DFT results

crystal  symmetry  theory  r2SCAN upper-to-lower edge frequency ratio of the lowest phonon band gap (1 if no gap)  r2SCAN-calculated energy of zero-point motion [meV atom⁻¹]  vibrational contribution to the entropy at 298 K using the r²SCAN functional [J/(mol K)]
TaOsP  #62  r2SCAN, harmonic  1.59  38.8  91.8